Computed values

| Formula | Symmetry | Theory | Result |
|---|---|---|---|
| BiFe2Si2O9 | P1 | r2SCAN+U+rVV10 shifted to the HSE06 gap | n(589 nm) at 17° from c 2.01; index of refraction at 57° to the b-axis for a wavelength of 589 nm 2.23; index of refraction at 33° to the b-axis for a wavelength of 589 nm 2.49 |
| Sr2RhSbO6 | P21/c | r2SCAN shifted to the HSE06 gap | index of refraction along b at a wavelength of 589 nm 2.56; index of refraction for 589 nm light polarized perpendicular to the bc-plane 2.57; refractive index at 589 nm for light polarized along c 2.60 |
| C9H7CrO3 | P-1 | r2SCAN+rVV10 shifted to the HSE06 gap | principal refractive index at 589 nm (22° from a) 1.99; index of refraction at 46° to the b-axis for a wavelength of 589 nm 2.03; n(589 nm) at 34° from c 2.19 |
| KAgF4 | I4/mcm | r2SCAN shifted to the HSE06 gap | ordinary-ray index of refraction at a wavelength of 589 nm 1.60; refractive index at 589 nm for light polarized along c 1.74 |